DFT results

PBEsol+DMFT predicts that WMoS3Se (P3m1, No. 156) (at 4 GPa) has a largest local d moment surviving at long times in the paramagnet of 0.062 μ_B and a largest instantaneous d-shell moment m_inst of 1.724 μ_B.